| formula | space group | theory | remark | result |
|---|---|---|---|---|
| BaIn2Te4 | I422 | hybrid DFT (HSE06) | - | volume of the conventional unit cell (Z = 2) 536.8 Å³; volume per atom 38.34 Å³ |
| ceria (CeO2) | Fm-3m | r2SCAN+rVV10 | - | cell volume (Z = 4) 159.4 Å³ |
| Hg2Br (mercury bromide) | C2/m | r2SCAN+D4 | - | unit cell volume (12 atoms) 393.5 Å³; volume per atom 32.79 Å³ |
| Cd3ZnS2Te2 | R3m | DFT (PBEsol) | - | unit cell volume (hexagonal axes) 664.4 Å³; number of formula units Z 3 |
| In7NP6 | R3m | DFT (PBEsol) | - | volume of the unit cell (hexagonal axes, 42 atoms) 1004 Å³ |
| Mg3Ni4As4 | Immm | DFT (r2SCAN) | - | volume of the unit cell 326.0 Å³; number of formula units Z 2 |
| intermetallic Mn2Co | Imma | DFT (r2SCAN) | - | unit cell volume 300.5 Å³; number of formula units Z 8; volume per atom 12.52 Å³ |
| TiO2 (titanium oxide) | P42/nmc | DFT (r2SCAN) | - | unit cell volume 58.94 Å³; number of atoms in the cell 6 |
| intermetallic Au3SnBi2 | Fmmm | DFT (r2SCAN) | - | volume of the conventional unit cell 595.2 Å³; number of formula units Z 4; volume per atom 24.80 Å³ |
| intermetallic ErMgPd | P-62m | DFT (r2SCAN) | - | volume of the unit cell 188.8 Å³; number of formula units Z 3; volume per atom 20.98 Å³ |
| Ag2SnSe2Te | Cmc21 | hybrid DFT (HSE06) | - | unit cell volume 720.8 Å³; number of atoms in the cell 24; volume per atom 30.03 Å³ |
| intermetallic AlNbMo4 | P-3m1 | hybrid DFT (HSE06) | - | unit cell volume (Z = 1) 94.13 Å³ |
| intermetallic Mo3Ni | Pm-3m | EAM (force field) | - | cell volume V (Z = 1) 63.27 Å³ |
| Rh6PbGe (rhodium lead germanide) | P-6m2 | SevenNet-l3i5 (machine-learned potential) | - | volume of the unit cell (Z = 1) 123.0 Å³; volume per atom 15.38 Å³ |
| intermetallic Ti8Mo4Ni3Rh | Pm-3m | DFT (PBEsol) | - | unit-cell volume (Z = 1) 227.2 Å³ |
| GaAl2P2As | P3m1 | rSCAN | - | unit cell volume (6 atoms) 127.6 Å³ |
| Co3NiSi8 (cobalt nickel silicide) | I4/mmm | PET-OMat-S (machine-learned potential) | - | volume of the unit cell (24 atoms) 308.2 Å³; volume per atom 12.84 Å³ |
| RuAlCo | Pmm2 | PET-OMat-S (machine-learned potential) | not the ground state | volume of the conventional unit cell (6 atoms) 74.76 Å³ |
| SrSnBr4 | P4/nmm | rVV10 | - | cell volume (12 atoms) 381.5 Å³; volume per atom 31.79 Å³ |
| Zr7Sn | Fm-3m | DFT (r2SCAN) | - | unit-cell volume (Z = 4) 729.0 Å³ |
| intermetallic Rh2Pd3Pt3 | C222 | PBEsol+SOC | - | unit cell volume 231.1 Å³; number of atoms in the cell 16 |
| BiCr2TiO8 | Cmmm | r2SCAN+U | - | unit-cell volume (Z = 2) 261.1 Å³ |
| GaIrO4 (gallium iridium oxide) | I41md | DFT (r2SCAN) | - | volume of the unit cell 247.4 Å³; number of formula units Z 4 |
| Ti4SiGe3 | Cm | DFT (r2SCAN) | - | unit cell volume (16 atoms) 250.4 Å³ |
| W(TeO3)3 | P63 | r2SCAN+rVV10 | - | volume of the conventional unit cell 358.8 Å³; number of atoms in the cell 26 |
| LiCaPb | P-6m2 | DFT (PBEsol) | - | cell volume V (Z = 3) 225.5 Å³ |
| TaVS5 (tantalum vanadium sulfide) | Pmm2 | DFT (r2SCAN) | doubtful: it relaxed to a cell whose proportions differ from the given one's by over 8% | unit cell volume (14 atoms) 384.3 Å³ |
| BaZn2As2 (barium zinc arsenide) | Pnma | DFT-LDA | - | volume of the unit cell (20 atoms) 434.2 Å³; volume per atom 21.71 Å³ |
| CaBe2PAs | I4mm | SevenNet-0 (machine-learned potential) | - | unit-cell volume 163.2 Å³; number of formula units Z 2 |
| Sb6MoO12 | R-3 | DFT (r2SCAN) | - | cell volume (hexagonal axes) 929.9 Å³; number of atoms in the cell 57 |
| MnNi | P4/mmm | HSE06+D3 | D3 may have made this false | conventional cell volume (2 atoms) 25.00 Å³; volume per atom 12.50 Å³ |
| CdHg2Te2Se | Cmc21 | DFT (r2SCAN) | - | conventional cell volume 798.1 Å³; number of formula units Z 4 |